First-principles data

Q: What does r²SCAN+rVV10 give for Nd3TlCs2Te6 in C2/m, monoclinic?
A: The D_calc is 5.84 g/cc and the signed distance to the hull of all other phases (positive above) is 13 meV per atom.

Task: estimate the DFT (r2SCAN) result for TaCa4N4 in P-1, triclinic (at 300 K).
Answer: lattice thermal conductivity 4.9 W/m-K, kL (no isotope scattering) 4.9 W/m-K, phonon thermal conductivity κph in grains of size 100 nm 3.3 W/m-K, thermal diffusivity of the lattice 2.4 mm²/s, volumetric heat capacity at constant volume 2.05 MJ/(m³ K) and heat-capacity-weighted anharmonic phonon linewidth as a percentage of frequency 2.0

Q: What does HSE06 + spin-orbit coupling give for Sn2Mg2Ba in P4/nmm, tetragonal?
A: The σa/τ (undoped, 300 K) is 290 ×10¹⁸ per Ω m s, the σa/τ (undoped, 600 K) is 290 ×10¹⁸ per Ω m s and the σa/τ (undoped, 900 K) is 290 ×10¹⁸ per Ω m s.

Task: estimate the the study of a defect in HSE06 (with r²SCAN+rVV10's lattice and size correction) result for Zr on As's site in AsSeF in P21/c.
Answer: Zr donor level below the conduction band minimum (HSE06) 0.96 eV and distance of the deepest charge transition level from the closer band edge, calculated with HSE06 0.96 eV

Task: estimate the r²SCAN+rVV10 result for RbK3Th2Te6 in C2/m.
Answer: 4p orbital population per Rb atom (occupied states) 6.0, VBM-referenced center of mass of the occupied Rb 4p partial DOS -10.38 eV, 3p orbital population per K atom (occupied states) 6.0, VBM-referenced center of mass of the occupied K 3p partial DOS -13.70 eV, 6d orbital population per Th atom (occupied states) 2.4 and 5f orbital population per Th atom (occupied states) 0.6

Q: What does HISS give for Lu2ZrP3 in I4/mmm?
A: The density of states within about 0.4 eV of the Fermi energy is 0.204 states/eV per atom.

Q: What does r²SCAN+rVV10 shifted to the HSE06 gap give for C18H14ClNO2 in P21, monoclinic?
A: The direct absorption edge (α = 1 μm⁻¹) is 3.92 eV, the computed absorption threshold measured from the band-gap energy is 0.05 eV, the direct absorption edge (α = 10 μm⁻¹) is 3.92 eV, the direct absorption coefficient at 589 nm is 0.00 per μm and the ideal solar cell efficiency η (thickness L = 0.5 μm, direct absorption) is 0.1 %.

Q: What does DD-RSH-CAM give for the Nb_Mo defect in orthorhombic aluminum molybdate (site 8d at 0.15 0.1 0.38)?
A: The acceptor ionization energy (0/-1) is 3.05 eV and the charge-state transition level (0/-1) under the CBM is 4.42 eV.

Task: estimate the DFT (r2SCAN) result for a (010)-oriented surface of thortveitite (scandium disilicate) (terminated by Sc over 2 O, from the bulk band edges).
Answer: surface IP 6.57 eV

Task: estimate the EAM (force field) result for ZrTi2W in P4/mmm.
Answer: elastic modulus C44 97.04 GPa, Voigt-Reuss-Hill Poisson ratio ν_VRH 0.335, polycrystalline longitudinal elastic wave velocity vl 5.210 km/s, aggregate shear-wave velocity VS 2.593 km/s and elastic Debye temperature θD 330.9 K

Q: What does r²SCAN+rVV10 give for C11H13N5 in P-1, triclinic?
A: The electron band mass is 14.00 m_e.

Task: estimate the DFT (r2SCAN) result for Ga2ZnAu3 in Pmmn, orthorhombic.
Answer: stiffness coefficient c44 47.0 GPa, stiffness coefficient c55 48.2 GPa and stiffness coefficient c66 45.2 GPa